crystal & symmetry & functional & result & measured \\
\hline
Br$_8$FeK$_6$ & I4/mmm & r²SCAN+U+rVV10 & energy above hull (E$_{hull}$) 30 meV atom⁻¹; ρ$_{calc}$ 2.88 g/cm^3 & - \\
C$_{18}$H$_{16}$FNO & P2$_1$ & r²SCAN+rVV10 & energy above hull (E$_{hull}$) 263 meV atom⁻¹; atomization energy per atom 5.06 eV atom⁻¹; ρ$_{calc}$ 1.39 g/cm^3 & - \\
FrGdMnSe$_3$ & Cmcm & r²SCAN+rVV10 & energy above hull (E$_{hull}$) 0.0 meV atom⁻¹; ρ$_{calc}$ 5.93 g/cm^3; formation enthalpy with spin-orbit coupling -1.654 eV atom⁻¹ & - \\
NaSn4(PO4)3 & R3c & DFT-r2SCAN & energy above hull (E$_{hull}$) 0.0 meV atom⁻¹; atomization energy per atom 4.99 eV atom⁻¹; ρ$_{calc}$ 3.98 g/cm^3; formation enthalpy with spin-orbit coupling -2.064 eV atom⁻¹ & density 4.099 g/cm³ (calculated from X-ray cell, X-ray diffraction) \\